First-principles data

According to r2SCAN, Hf3ZrV4Sn4 (Amm2) (remark: doubtful: the cell and its end members may not have kept one structure) has a mixing enthalpy with respect to I4/mmm HfVSn and I4/mmm ZrVSn of -0.014 meV/atom.